DFT results

## Pd in Fm-3m
DFT (PBEsol) results
resistivity at 300 K of a square wire 8 nm wide: 15.2 μΩ cm